Computed values

| formula | symmetry | method | heat of formation [eV per atom] |
|---|---|---|---|
| Sr2NiAl2Ga | P-6m2 | OFR2 | -0.30 |